Task: estimate the r2SCAN+U result for K3FeO4 [C2/c, no. 15].
Answer: unit cell volume 572.2 Å³ and number of atoms in the cell 32

Q: What does PBE+D3(BJ) give for GeSe2 [P4_2/nmc, no. 137]?
A: The unit cell volume is 150.5 Å³ and the number of formula units Z is 2.